{"formula": "Fe6Si2P", "sg": "P-62m", "xc": "DFT (r2SCAN)", "magnetic moment per formula unit [μB]": 12.03}
{"formula": "InN5Zr4", "sg": "I4/m, #87", "xc": "DFT (r2SCAN)", "magnetic moment per formula unit [μB]": 0.00}
{"formula": "Cd4TeS3", "sg": "P3m1", "xc": "DFT (r2SCAN)", "magnetic moment per formula unit [μB]": 0.00}
{"formula": "NbRe2Si", "sg": "Fm-3m, #225", "xc": "DFT (r2SCAN)", "magnetic moment per formula unit [μB]": 0.00}